Computed values

AlSbSiO6 (P312) / r2SCAN+rVV10 / cell volume (Z = 1) 83.79 Å³